With hybrid DFT (HSE06), we obtain for tetragonal LuBi2O4Cl in P4/mmm, #123 a calculated minimum direct band gap of 2.66 eV.

With r²SCAN with HSE06 band edges, we obtain for a substitutional magnesium impurity at the scandium site (MgSc) in monoclinic Sr2ScSbO6 a number of unpaired electrons in the +1 charge state of 0.00, a number of unpaired electrons in the 0 charge state of 1 and a number of unpaired electrons in the -1 charge state of 0.00.